Computed values

r2SCAN+rVV10 with HSE06 band edges run on HgIn4P4S (R3m), Hg vacancy, in the growth that favours it most finished: formation energy with Fermi level at valence band top (charge +2) = 1.71 eV, formation energy with Fermi level at valence band top (charge +1) = 2.63 eV, formation energy with Fermi level at valence band top (charge 0) = 2.72 eV, formation energy with Fermi level at valence band top (charge -1) = 2.73 eV, formation energy with Fermi level at valence band top (charge -2) = 3.27 eV
r2SCAN+rVV10 with HSE06 band edges run on ScBiTe3 (R3m), Te vacancy (VTe), Wyck. 3a, frac. coords. 0 0 0.82, most defect-favoring growth limit (remark: further charges may be stable) finished: formation energy with Fermi level at valence band top (charge +2) = 1.47 eV, formation energy with Fermi level at valence band top (charge +1) = 2.70 eV, formation energy with Fermi level at valence band top (charge 0) = 3.97 eV
r2SCAN with HSE06 band edges run on MgBi2O4 (C2/m), N at the O position (NO), 4i site at (0.17, 0, 0.81), under the growth conditions most favorable for the defect finished: formation energy with Fermi level at valence band top (charge +3) = 0.29 eV, formation energy with Fermi level at valence band top (charge +2) = 1.28 eV, formation energy with Fermi level at valence band top (charge 0) = 3.67 eV, formation energy with Fermi level at valence band top (charge -1) = 4.83 eV
r2SCAN+rVV10 with HSE06 band edges run on VTl3Se4 (I-43m), Pb at the Tl position (Pb_Tl), in the growth limit that most favours this defect finished: formation energy with Fermi level at valence band top (charge +1) = -0.66 eV, formation energy with Fermi level at valence band top (charge 0) = 0.82 eV
r2SCAN with HSE06 band edges run on SnBiSbO6 (P312), Sn vacancy (VSn), in the growth limit that most favours this defect (remark: further charges may be stable) finished: formation energy with Fermi level at valence band top (charge +1) = 6.08 eV, formation energy with Fermi level at valence band top (charge 0) = 6.73 eV, formation energy with Fermi level at valence band top (charge -1) = 7.24 eV, formation energy with Fermi level at valence band top (charge -2) = 8.18 eV, formation energy with Fermi level at valence band top (charge -4) = 10.20 eV
r2SCAN with HSE06 band edges run on Nb7TaLi8O24 (R3), H interstitial defect (H_i), in the growth limit that most favours this defect finished: formation energy with Fermi level at valence band top (charge +1) = -2.57 eV, formation energy with Fermi level at valence band top (charge 0) = 1.73 eV, formation energy with Fermi level at valence band top (charge -1) = 6.31 eV
r2SCAN+rVV10 with HSE06 band edges run on CuP2Se (Pbca), As at the Se position (AsSe), in the growth limit that most favours this defect finished: formation energy with Fermi level at valence band top (charge +1) = 1.66 eV, formation energy with Fermi level at valence band top (charge 0) = 1.06 eV, formation energy with Fermi level at valence band top (charge -1) = 1.77 eV
r2SCAN with HSE06 band edges run on NbDySr2O6 (P21/c), Dy vacancy (VDy), in the growth limit that most favours this defect finished: formation energy with Fermi level at valence band top (charge +1) = 2.86 eV, formation energy with Fermi level at valence band top (charge 0) = 4.47 eV, formation energy with Fermi level at valence band top (charge -3) = 8.88 eV
r2SCAN+rVV10 with HSE06 band edges run on SnMgAsP (I212121), Sn vacancy (VSn), in the growth limit that most favours this defect (remark: further charges may be stable) finished: formation energy with Fermi level at valence band top (charge +2) = 1.52 eV, formation energy with Fermi level at valence band top (charge +1) = 1.74 eV, formation energy with Fermi level at valence band top (charge 0) = 2.09 eV, formation energy with Fermi level at valence band top (charge -1) = 3.98 eV, formation energy with Fermi level at valence band top (charge -2) = 5.70 eV, formation energy with Fermi level at valence band top (charge -3) = 7.92 eV
r2SCAN+rVV10 with HSE06 band edges run on SnB2O3F2 (P31m), O interstitial (O_i), in the growth limit that most favours this defect (remark: further charges may be stable) finished: formation energy with Fermi level at valence band top (charge -1) = 5.14 eV
r2SCAN with HSE06 band edges run on Al3CuP2Se2 (P-4m2), P vacancy (VP), in the growth limit that most favours this defect (remark: further charges may be stable) finished: formation energy with Fermi level at valence band top (charge +1) = 3.19 eV, formation energy with Fermi level at valence band top (charge 0) = 4.25 eV, formation energy with Fermi level at valence band top (charge -1) = 5.20 eV, formation energy with Fermi level at valence band top (charge -2) = 7.23 eV, formation energy with Fermi level at valence band top (charge -3) = 9.25 eV
r2SCAN with HSE06 band edges run on Dy2O3 (Ia-3), Zr at the Dy position (ZrDy), Wyck. 8a, frac. coords. 0 0 0, most defect-favoring growth limit (remark: further charges may be stable) finished: formation energy with Fermi level at valence band top (charge +1) = -4.21 eV, formation energy with Fermi level at valence band top (charge -1) = 6.09 eV
r2SCAN with HSE06 band edges run on A-type Y2O3 (P-3m1), C at the O position (CO), Wyck. 1a, frac. coords. 0 0 0, most defect-favoring growth limit (remark: further charges may be stable) finished: formation energy with Fermi level at valence band top (charge +4) = -7.29 eV, formation energy with Fermi level at valence band top (charge +3) = -4.83 eV, formation energy with Fermi level at valence band top (charge +2) = -2.46 eV, formation energy with Fermi level at valence band top (charge +1) = 0.24 eV, formation energy with Fermi level at valence band top (charge 0) = 2.95 eV, formation energy with Fermi level at valence band top (charge -1) = 5.68 eV
r2SCAN with HSE06 band edges run on SrZrP2O8 (P-1), Mn at the Zr position (MnZr), in the growth limit that most favours this defect (remark: further charges may be stable) finished: formation energy with Fermi level at valence band top (charge -1) = 3.86 eV, formation energy with Fermi level at valence band top (charge -2) = 7.47 eV
r2SCAN with HSE06 band edges run on InCu3BaS4 (Ama2), S vacancy (VS), Wyckoff position 4b at (0.25, 0.41, 0.73), most favourable chemical potential limit for the defect (remark: further charges may be stable) finished: formation energy with Fermi level at valence band top (charge +2) = 2.27 eV, formation energy with Fermi level at valence band top (charge +1) = 1.76 eV, formation energy with Fermi level at valence band top (charge 0) = 1.56 eV
r2SCAN with HSE06 band edges run on CdCu2SiSe3S (Cm), N at the Se position (NSe), Wyckoff position 4b at (0.13, 0.22, 0.75), most favourable chemical potential limit for the defect (remark: further charges may be stable) finished: formation energy with Fermi level at valence band top (charge 0) = 3.13 eV, formation energy with Fermi level at valence band top (charge -1) = 3.56 eV
r2SCAN with HSE06 band edges run on ScY3O6 (R-3), Sc vacancy (VSc), Wyckoff position 3b at (0, 0, 0.5), most favourable chemical potential limit for the defect finished: formation energy with Fermi level at valence band top (charge +3) = 4.63 eV, formation energy with Fermi level at valence band top (charge +2) = 4.88 eV, formation energy with Fermi level at valence band top (charge +1) = 5.65 eV, formation energy with Fermi level at valence band top (charge 0) = 6.74 eV, formation energy with Fermi level at valence band top (charge -2) = 9.57 eV, formation energy with Fermi level at valence band top (charge -3) = 11.61 eV
r2SCAN with HSE06 band edges run on ZnMg2SeS2 (Cmc21), Al at the Mg position (AlMg), in the growth limit that most favours this defect (remark: further charges may be stable) finished: formation energy with Fermi level at valence band top (charge +1) = -2.29 eV, formation energy with Fermi level at valence band top (charge -1) = 5.35 eV
r2SCAN with HSE06 band edges run on orthorhombic Ba2SiO4, Ni at the Si position (NiSi), in the growth limit that most favours this defect finished: formation energy with Fermi level at valence band top (charge -1) = 3.09 eV, formation energy with Fermi level at valence band top (charge -2) = 7.00 eV, formation energy with Fermi level at valence band top (charge -3) = 12.32 eV
r2SCAN with HSE06 band edges run on AgDy3GeS7 (P63), Sr at the Ag position (SrAg), in the growth limit that most favours this defect finished: formation energy with Fermi level at valence band top (charge +1) = 1.51 eV, formation energy with Fermi level at valence band top (charge 0) = 4.24 eV, formation energy with Fermi level at valence band top (charge -1) = 6.28 eV
r2SCAN with HSE06 band edges run on Zn4Se3S (R3m), Se vacancy (VSe), Wyck. 3a, frac. coords. 0 0 0.81, most defect-favoring growth limit (remark: further charges may be stable) finished: formation energy with Fermi level at valence band top (charge +2) = -0.41 eV, formation energy with Fermi level at valence band top (charge +1) = 1.29 eV, formation energy with Fermi level at valence band top (charge 0) = 2.08 eV, formation energy with Fermi level at valence band top (charge -1) = 4.40 eV, formation energy with Fermi level at valence band top (charge -2) = 6.54 eV
r2SCAN with HSE06 band edges run on AlGaF6 (R-3), Ga interstitial (Ga_i), in the growth limit that most favours this defect (remark: further charges may be stable) finished: formation energy with Fermi level at valence band top (charge +2) = -7.18 eV, formation energy with Fermi level at valence band top (charge +1) = -2.77 eV
r2SCAN with HSE06 band edges run on ZnBa2O3 (C2/c), Cl at the O position (ClO), Wyckoff site 8f, x = 0.18, y = 0.33, z = 0.87, optimal growth conditions for forming this defect (remark: further charges may be stable) finished: formation energy with Fermi level at valence band top (charge -1) = 7.06 eV
r2SCAN with HSE06 band edges run on BaSb2O6 (P-31m), Mo at the Sb position (MoSb), in the growth limit that most favours this defect finished: formation energy with Fermi level at valence band top (charge +1) = -1.92 eV, formation energy with Fermi level at valence band top (charge 0) = 1.13 eV, formation energy with Fermi level at valence band top (charge -1) = 6.10 eV
r2SCAN+rVV10 with HSE06 band edges run on Cs2Te3 (Cmc21), H interstitial defect (H_i), in the growth limit that most favours this defect finished: formation energy with Fermi level at valence band top (charge +1) = 0.68 eV, formation energy with Fermi level at valence band top (charge 0) = 1.42 eV, formation energy with Fermi level at valence band top (charge -1) = 2.47 eV
r2SCAN with HSE06 band edges run on KNa2P3O9 (P-1), Tb on Na's site, site 2i at 0.23 0.93 0.83, in the growth that favours it most (remark: further charges may be stable) finished: formation energy with Fermi level at valence band top (charge +2) = -5.75 eV
r2SCAN with HSE06 band edges run on AuYBaS3 (Cmcm), Y vacancy (VY), in the growth limit that most favours this defect (remark: further charges may be stable; By its imaginary polar vibration the perfect crystal would distort at 0 K, and these numbers are for the undistorted form) finished: formation energy with Fermi level at valence band top (charge +1) = 1.02 eV, formation energy with Fermi level at valence band top (charge -1) = 1.37 eV, formation energy with Fermi level at valence band top (charge -2) = 1.84 eV, formation energy with Fermi level at valence band top (charge -3) = 2.59 eV
r2SCAN with HSE06 band edges run on CuYOSe (P4/nmm), Y-on-Cu antisite (YCu), in the growth limit that most favours this defect finished: formation energy with Fermi level at valence band top (charge +2) = 1.82 eV, formation energy with Fermi level at valence band top (charge +1) = 3.16 eV, formation energy with Fermi level at valence band top (charge 0) = 4.75 eV, formation energy with Fermi level at valence band top (charge -1) = 6.76 eV, formation energy with Fermi level at valence band top (charge -2) = 8.88 eV, formation energy with Fermi level at valence band top (charge -3) = 11.28 eV
r2SCAN with HSE06 band edges run on Ag2Ga2SeS3 (C2), Se vacancy, in the growth that favours it most finished: formation energy with Fermi level at valence band top (charge +2) = 0.42 eV, formation energy with Fermi level at valence band top (charge +1) = 1.94 eV, formation energy with Fermi level at valence band top (charge 0) = 1.81 eV, formation energy with Fermi level at valence band top (charge -1) = 3.28 eV, formation energy with Fermi level at valence band top (charge -2) = 5.19 eV
r2SCAN with HSE06 band edges run on Ba3MgNb2O9 (P-3m1), Tb on Ba's site, site 1a at 0 0 0, in the growth that favours it most (remark: further charges may be stable) finished: formation energy with Fermi level at valence band top (charge +1) = -2.51 eV
r2SCAN with HSE06 band edges run on Cu2SiSeS2 (Imm2), vanadium at the Cu position, in the growth limit that most favours this defect (remark: further charges may be stable) finished: formation energy with Fermi level at valence band top (charge +2) = 1.23 eV, formation energy with Fermi level at valence band top (charge +1) = 1.38 eV
r2SCAN+rVV10 with HSE06 band edges run on BiPS4 (Ibca), interstitial H, in the growth that favours it most finished: formation energy with Fermi level at valence band top (charge +1) = -0.65 eV, formation energy with Fermi level at valence band top (charge -1) = 3.46 eV